Q: What does r2SCAN meta-GGA give for a neutral vacancy on the niobium sublattice in TaNb8 (space group I4/mmm)?
A: The energy of a vacancy of the most electronegative element is 2.96 eV and the change of the net moment by a vacancy is 0.00 μB.